{"compound": "SrTa2O6", "space_group": "C2/m", "method": "r2SCAN", "average Bader charge of Sr [e]": 1.69, "average Bader charge of Ta [e]": 2.96, "average Bader charge of O [e]": -1.27}
{"compound": "trigonal K2GeF6", "method": "r2SCAN", "average Bader charge of K [e]": 0.91, "average Bader charge of Ge [e]": 2.79, "average Bader charge of F [e]": -0.77}
{"compound": "Sr4HgI8", "space_group": "Cm", "method": "r2SCAN+rVV10", "average Bader charge of Sr [e]": 1.55, "average Bader charge of Hg [e]": -0.01, "average Bader charge of I [e]": -0.77}
{"compound": "NbBr4", "space_group": "C2/m", "method": "r2SCAN+rVV10", "average Bader charge of Nb [e]": 1.87, "average Bader charge of Br [e]": -0.47}
{"compound": "C13H9BF2N2S", "space_group": "Cc", "method": "r2SCAN+rVV10", "average Bader charge of C [e]": 0.09, "average Bader charge of H [e]": 0.11, "average Bader charge of B [e]": 2.43, "average Bader charge of N [e]": -1.54, "average Bader charge of S [e]": 0.30, "average Bader charge of F [e]": -0.86}
{"compound": "CsAg2ReBr8", "space_group": "P-1", "method": "r2SCAN+rVV10", "average Bader charge of Cs [e]": 0.86, "average Bader charge of Ag [e]": 0.57, "average Bader charge of Re [e]": 1.49, "average Bader charge of Br [e]": -0.44}
{"compound": "TaNb2B2", "space_group": "P4/mbm", "method": "r2SCAN", "average Bader charge of Ta [e]": 0.57, "average Bader charge of Nb [e]": 1.01, "average Bader charge of B [e]": -1.30}
{"compound": "Ba3HfS5", "space_group": "I4/mcm", "method": "r2SCAN+rVV10", "average Bader charge of Ba [e]": 1.49, "average Bader charge of Hf [e]": 2.06, "average Bader charge of S [e]": -1.31}
{"compound": "EuCd(OH)2Cl2", "space_group": "P3m1", "method": "r2SCAN", "average Bader charge of Eu [e]": 1.65, "average Bader charge of Cd [e]": 1.27, "average Bader charge of O [e]": -1.28, "average Bader charge of H [e]": 0.58, "average Bader charge of Cl [e]": -0.76}
{"compound": "BaAgCrSe3", "space_group": "P21/m", "method": "r2SCAN", "average Bader charge of Ag [e]": 0.19, "average Bader charge of Ba [e]": 1.44, "average Bader charge of Cr [e]": 1.27, "average Bader charge of Se [e]": -0.97}
{"compound": "La4Bi2N2Se", "space_group": "C2/m", "method": "r2SCAN+rVV10", "average Bader charge of La [e]": 1.72, "average Bader charge of Bi [e]": -1.10, "average Bader charge of N [e]": -1.67, "average Bader charge of Se [e]": -1.34}
{"compound": "CoSb3 skutterudite", "method": "r2SCAN", "average Bader charge of Co [e]": -0.24, "average Bader charge of Sb [e]": 0.08}
{"compound": "Sr4Ru6O18F", "space_group": "I23", "method": "r2SCAN", "average Bader charge of Sr [e]": 1.70, "average Bader charge of Ru [e]": 2.02, "average Bader charge of O [e]": -1.01, "average Bader charge of F [e]": -0.87}
{"compound": "Cs4EuMg3F12", "space_group": "R-3m", "method": "r2SCAN", "average Bader charge of Cs [e]": 0.91, "average Bader charge of Eu [e]": 1.68, "average Bader charge of Mg [e]": 1.78, "average Bader charge of F [e]": -0.89}
{"compound": "RuAsSe", "space_group": "P21/c", "method": "r2SCAN", "average Bader charge of Ru [e]": 0.22, "average Bader charge of As [e]": 0.07, "average Bader charge of Se [e]": -0.29}
{"compound": "PdCu4Zn4", "space_group": "I4/mmm", "method": "r2SCAN", "average Bader charge of Pd [e]": -0.61, "average Bader charge of Cu [e]": -0.08, "average Bader charge of Zn [e]": 0.24}
{"compound": "Cu3NiSe4", "space_group": "P-43m", "method": "r2SCAN", "average Bader charge of Cu [e]": 0.49, "average Bader charge of Ni [e]": 0.52, "average Bader charge of Se [e]": -0.50}
{"compound": "ordered Y3In0.5Al0.5", "space_group": "P4/mmm", "method": "r2SCAN", "average Bader charge of Y [e]": 0.76, "average Bader charge of In [e]": -2.29, "average Bader charge of Al [e]": -2.28}
{"compound": "Rb2PrPmSe4", "space_group": "P2/m", "method": "r2SCAN+rVV10", "average Bader charge of Rb [e]": 0.79, "average Bader charge of Pr [e]": 1.90, "average Bader charge of Pm [e]": 1.89, "average Bader charge of Se [e]": -1.34}
{"compound": "Mn2RhCu", "space_group": "Pmm2", "method": "r2SCAN", "average Bader charge of Mn [e]": 0.51, "average Bader charge of Rh [e]": -0.78, "average Bader charge of Cu [e]": -0.24}
{"compound": "Pb2TeSe", "space_group": "R-3m", "method": "r2SCAN+rVV10", "average Bader charge of Pb [e]": 0.86, "average Bader charge of Te [e]": -0.77, "average Bader charge of Se [e]": -0.94}
{"compound": "As3Se2", "space_group": "R-3m", "method": "r2SCAN+rVV10", "average Bader charge of As [e]": 0.26, "average Bader charge of Se [e]": -0.39}
{"compound": "Mn2AgAu6", "space_group": "C2/m", "method": "r2SCAN", "average Bader charge of Mn [e]": 1.02, "average Bader charge of Ag [e]": 0.07, "average Bader charge of Au [e]": -0.35}
{"compound": "Rb2SnO2S", "space_group": "Cmcm", "method": "r2SCAN", "average Bader charge of Rb [e]": 0.84, "average Bader charge of Sn [e]": 2.21, "average Bader charge of O [e]": -1.33, "average Bader charge of S [e]": -1.23}